First-principles data

Compound  Space group  Theory  Remark  Result
Cd3MnSe4  R3m  DFT-PBEsol  not the ground state  volume of the unit cell (hexagonal axes) 651.4 Å³; number of formula units Z 3
CoPtNi2Si4  Pm  DFT-PBE  -  volume of the unit cell 103.2 Å³; number of formula units Z 1; volume per atom 12.91 Å³
Sc3RuGa2Zn3  P-62m  HISS  -  volume of the unit cell 157.4 Å³; number of formula units Z 1; volume per atom 17.48 Å³
InAu2Bi  Pmmn  DFT-r2SCAN  -  volume of the unit cell 192.4 Å³; number of formula units Z 2; volume per atom 24.05 Å³
Co3Fe2TiO8  R-3m  DFT-r2SCAN  -  volume of the unit cell (hexagonal axes) 436.8 Å³; number of atoms in the cell 42; volume per atom 10.40 Å³
VCu3Ru5  Imm2  MACE-MPA-0 (machine-learned potential)  -  volume of the unit cell (Z = 2) 235.6 Å³
TlSe  P63/mmc  r2SCAN+rVV10  -  volume of the unit cell 214.2 Å³; number of atoms in the cell 8; volume per atom 26.77 Å³
B2 MnPd  -  OFR2  not the ground state  volume of the unit cell 29.22 Å³; number of formula units Z 1
Te2O2I7F  P1  rVV10  -  volume of the unit cell (12 atoms) 439.3 Å³
In2GaYN4  Pm  DFT-PBEsol  -  volume of the unit cell 118.6 Å³; number of atoms in the cell 8
Tl2CO  P3m1  DFT (LDA)  -  volume of the unit cell 70.83 Å³; number of atoms in the cell 4; volume per atom 17.71 Å³
WReS4  P-3m1  PBE+D3(BJ)  -  volume of the unit cell 205.6 Å³; number of formula units Z 2; volume per atom 17.14 Å³